Simulation summary

Compound  Symmetry  System  Theory  Result
Ni1.75Mg0.25GeO4  Fd-3m  random alloy  r2SCAN+U  ΔH_mix -2.4 meV per atom; ΔH_mix/[x(1 − x)] -0.077 eV per shared site; net spin magnetic moment per atom 0.00 μB/atom; mass per unit volume 5.83 g cm⁻³; relative excess volume V^E/V_Vegard 0.0 %
CuGaₓB₁₋ₓSe₂ (x = 0.875)  I4̄2d  configurationally random alloy  DFT-r2SCAN  ΔH_mix 11.5 meV per atom; ΔH_mix/[x(1 − x)] 0.420 eV per shared site; mass per unit volume 5.57 g cm⁻³; relative excess volume V^E/V_Vegard 0.0 %
CuScₓGa₁₋ₓO₂ (x = 0.9)  R3̄m  configurationally random alloy  DFT-r2SCAN  ΔH_mix 9.5 meV per atom; ΔH_mix/[x(1 − x)] 0.422 eV per shared site; mass per unit volume 4.74 g cm⁻³; relative excess volume V^E/V_Vegard 0.1 %
Mg0.938Cr0.062S  Fm-3m  random alloy  DFT-r2SCAN  ΔH_mix 12.8 meV per atom; ΔH_mix/[x(1 − x)] 0.438 eV per shared site; mass per unit volume 2.75 g cm⁻³; relative excess volume V^E/V_Vegard 0.3 %